Computed values

Formula & Symmetry & experimental value & Method & Remark & Result \\
\hline
Mg2GaAl3C4 & P-3m1 & - & HSE06, of the electrons alone, at long wavelengths & - & n 2.727; birefringence 0.173 \\
Ba2CrNbO6 & P63/mmc, #194 & - & PBEsol+U, on the structure from r²SCAN, of the electrons alone, at long wavelengths & - & n 2.412; birefringence 0.058 \\
Ba2BiInS5 & Cmc21, #36 & - & r²SCAN, of the electrons alone, at long wavelengths & - & n 2.500; birefringence 0.236 \\
Mg4Nb2O9 & P-3c1, #165 & - & r²SCAN+D3 & of the electrons alone, at long wavelengths & n 1.95; birefringence 0.0205 \\
rocksalt BaS & - & refractive index = 2.155 (at 589 nm, 298 K) & r²SCANh & of the electrons alone, at long wavelengths & n 2.06; birefringence 0.000 \\
Fe5O12Y3 garnet & - & refractive index = 2.22 (single crystal, at 1153 nm) & PBE+U & of the electrons alone, at long wavelengths & n 2.39; birefringence 0.000 \\
CuGdLaO6Ti & P21, #4 & - & HSE06, on the structure from r²SCAN+U, of the electrons alone, at long wavelengths & - & n 2.225; birefringence 0.066 \\
sodalite-type Al6Ca4O13 & - & - & DFT-r2SCAN & - & n 1.612 \\